First-principles data

When GaNbTiC [P63mc] is calculated with DFT (r2SCAN), the cell volume (Z = 2) is 111.7 Å³.

When Hg3SSe2 [P3m1] is calculated with PET-OMat-S (machine-learned potential), the unit cell volume is 354.6 Å³, the number of formula units Z is 2 and the volume per atom is 29.55 Å³.

When gamma-TiCu [P4/nmm] is calculated with DFT (r2SCAN), the volume of the conventional unit cell is 56.65 Å³ and the number of atoms in the cell is 4.

When Ga4PtRh5 [P4/mmm] is calculated with DFT (r2SCAN), the unit cell volume is 137.8 Å³ and the number of atoms in the cell is 10.

We ran DFT (r2SCAN) on WTaB [Ima2] and found that its cell volume V is 154.6 Å³ and its number of formula units Z is 4.

We ran DFT-LDA on V2Ta3 [I4/mmm] and found that its unit cell volume (Z = 2) is 154.3 Å³.

When NaTaO3 [R3c] is calculated with WC, the conventional cell volume (hexagonal axes) is 357.9 Å³, the number of atoms in the cell is 30 and the volume per atom is 11.93 Å³.

We ran DFT (PBE) on NpPa3 [Pm-3m] and found that its unit cell volume is 97.76 Å³, its number of formula units Z is 1 and its volume per atom is 24.44 Å³.

When Ba3Mn4Zn4As4Te5 [I-4m2] is calculated with r2SCAN+rVV10, the unit cell volume (40 atoms) is 1095 Å³.

We ran MACE-MPA-0 (machine-learned potential) on ordered Ge1.5Si1.5N4 [Pm] and found that its cell volume V (14 atoms) is 162.1 Å³.

When Al2PAs [P3m1] is calculated with GFN1-xTB (tight binding), the conventional cell volume is 85.80 Å³, the number of formula units Z is 1 and the volume per atom is 21.45 Å³.

When HfW2 [P63/mmc] is calculated with SevenNet-0 (machine-learned potential), the unit-cell volume (Z = 4) is 222.2 Å³.